Calculated properties

Crystal; Space group; Functional; Result
Cs₅Sr₂Ta₂O₈F₃; R3̄m, rhombohedral; PBE0; "volume of the unit cell (hexagonal axes, Z = 3) 1524 Å³; volume per atom 25.40 Å³"
LiMgIrAl; F4̄3m, cubic; DFT-r2SCAN; "cell volume (16 atoms) 230.9 Å³; volume per atom 14.43 Å³"
TiAgAl₂; P6̄m2, hexagonal; DFT-r2SCAN; "volume of the conventional unit cell (4 atoms) 65.15 Å³; volume per atom 16.29 Å³"
D03 Fe3Ga; Fm-3m; PET-OMat-S (machine-learned potential); "cell volume V 190.1 Å³; number of formula units Z 4"
ilmenite-type sodium metabismuthate; -; DFT-HSE06; "cell volume V (hexagonal axes) 431.1 Å³; number of formula units Z 6"
SnGeSi₂O₈; P1̄, triclinic; DFT-PBEsol; "cell volume V 110.8 Å³; number of atoms in the cell 12"
Cs₂Cu₂SnSe₄; Cm, monoclinic; DFT-HSE06; "volume of the unit cell 574.9 Å³; number of formula units Z 2"
Sr₂CuGe; R3m, rhombohedral; OFR2; "unit cell volume (hexagonal axes, Z = 3) 380.6 Å³; volume per atom 31.71 Å³"
Ca2Y2Au3; R-3m; DFT-PBEsol; "cell volume (hexagonal axes) 534.0 Å³; number of formula units Z 3; volume per atom 25.43 Å³"
aluminum(III) oxide (Al₂O₃); P1̄, triclinic; DFT-r2SCAN; "conventional cell volume 374.0 Å³; number of atoms in the cell 40"
CdGa2SnP4; I-4; r2SCAN+rVV10; "unit-cell volume 359.2 Å³; number of atoms in the cell 16; volume per atom 22.45 Å³"
Cu₂Ag₆In; Immm, orthorhombic; r2SCAN+rVV10; "cell volume V 291.9 Å³; number of formula units Z 2"
C₁₀H₈BF₂N₂; P1̄, triclinic; r2SCAN+D3(BJ); "volume of the unit cell 435.9 Å³; number of atoms in the cell 46"
Mg6Sn2Ge; P-3m1; DFT-r2SCAN; "unit cell volume (Z = 1) 219.1 Å³; volume per atom 24.34 Å³"
KReCl₆; C2/c, monoclinic; DFT-r2SCAN; "conventional cell volume 834.6 Å³; number of formula units Z 4"
RbBaPaS₄; I4mm, tetragonal; r2SCAN+rVV10; unit-cell volume (Z = 2) 436.9 Å³
stannite copper iron tin sulphide; -; DFT-r2SCAN; "unit cell volume 315.4 Å³; number of atoms in the cell 16; volume per atom 19.71 Å³"
Cd₂ZnTe₃; P3m1, trigonal; bond-order (force field); "cell volume V 190.5 Å³; number of formula units Z 1"
LaRh2P2; P4/nmm; DFT-r2SCAN; unit cell volume (10 atoms) 169.5 Å³
PbSi₃₁; I4̄3m, cubic; DFT-r2SCAN; "unit cell volume (64 atoms) 1320 Å³; volume per atom 20.63 Å³"
V₃Ag; Cmmm, orthorhombic; DFT-r2SCAN; "unit-cell volume 115.0 Å³; number of formula units Z 2; volume per atom 14.38 Å³"
HfSnTe₄; C2/m, monoclinic; r2SCAN+D3(BJ); "conventional cell volume 384.2 Å³; number of atoms in the cell 12; volume per atom 32.01 Å³"
TiCu₂Al₅; I4/mmm, tetragonal; HSE12; "unit cell volume 229.5 Å³; number of formula units Z 2; volume per atom 14.34 Å³"
LiF; Fm-3m; DFT-r2SCAN; "volume of the unit cell 65.55 Å³; number of atoms in the cell 8; volume per atom 8.193 Å³"
BaMg2Ga2N4; P4/m; r2SCAN+rVV10; "unit cell volume 238.5 Å³; number of formula units Z 2; volume per atom 13.25 Å³"
SrGaInS4; P4/nbm; DFT-HSE06; "unit-cell volume 349.5 Å³; number of formula units Z 2"
CdO; Fm-3m; DFT-PBE; "conventional cell volume 109.4 Å³; number of atoms in the cell 8"
Br₃F; Cmc2₁, orthorhombic; r2SCAN+D3(BJ); unit cell volume (16 atoms) 443.5 Å³
RbFeSiO₄; P312, trigonal; DFT-r2SCAN; "cell volume V 224.6 Å³; number of formula units Z 2"
In₂TeSe; R3m, rhombohedral; MACE-MPA-0+D3(BJ) (machine-learned potential); "cell volume (hexagonal axes) 391.4 Å³; number of atoms in the cell 12"
Mg₃CdS₄; P6̄m2, hexagonal; DFT-PBEsol; "unit-cell volume 173.7 Å³; number of atoms in the cell 8"
Sr₄BaS₅; I4/mmm, tetragonal; DFT (LDA); "unit cell volume (20 atoms) 537.0 Å³; volume per atom 26.85 Å³"